Calculated properties

| Formula | Space group | Theory | Plasma frequency ωp [eV] | Fermi velocity vF (rms) [×10⁵ m/s] | Electrical resistivity times electron MFP [×10⁻¹⁶ Ω m²] | Smallest intraband plasma frequency [eV] | Maximum Drude plasma frequency [eV] | Resistivity scaling figure of merit ρλ for the best axis [×10⁻¹⁶ Ω m²] |
|---|---|---|---|---|---|---|---|---|
| Bi2FeSc8 | Immm, no. 71 | r²SCAN | 2.07 | 2.24 | 28.1 | 1.54 | 2.75 | 17.3 |
| SnAl5Sr2Ba3 | P-6m2, no. 187 | r²SCAN | 2.17 | 4.32 | 48.1 | 1.90 | 2.29 | 42.1 |
| AlMn6Ta5 | Immm, no. 71 | r²SCAN | 2.72 | 2.54 | 19.8 | 2.19 | 3.01 | 16.1 |